Simulation summary

intermetallic VCo₄Ni₂ [P1] | DFT (r2SCAN) | saturation magnetization 0.90 T | electron spin polarisation at εF -53 %
cerium sulfide (Ce₁₀S₁₉) [P4₂/n] | DFT (r2SCAN) | saturation magnetization 0.18 T | electron spin polarisation at εF 89 %